We ran r²SCAN+SOC on n-type carriers in GeO (germanium monoxide) (space group No. 57) and found that its Seebeck coefficient at 900 K (doping 1e+18 per cm³) is -683 μV/K, its Seebeck coefficient at 900 K (doping 1e+19 per cm³) is -485 μV/K, its Seebeck coefficient at 900 K (doping 1e+20 per cm³) is -291 μV/K and its Seebeck coefficient at 900 K (doping 1e+21 per cm³) is -126 μV/K.

We ran HSE06+SOC on hole transport in Y₃NTe₃ (space group No. 14) and found that its Seebeck coefficient at 900 K (doping 1e+18 per cm³) is 544 μV/K, its Seebeck coefficient at 900 K (doping 1e+19 per cm³) is 349 μV/K, its Seebeck coefficient at 900 K (doping 1e+20 per cm³) is 173 μV/K and its Seebeck coefficient at 900 K (doping 1e+21 per cm³) is 60 μV/K.